According to r²SCAN, Ti2RhPd2 [Cmcm] has a Drude plasma energy ħΩ_p of 3.86 eV, a √⟨v_F²⟩ of 3.75 ×10⁵ m/s, a product of resistivity and mean free path of 13.1 ×10⁻¹⁶ Ω m², a ħω_p,min of 2.30 eV, a largest principal value of ω_p of 4.45 eV and a ρ × λ (best axis) of 10.0 ×10⁻¹⁶ Ω m².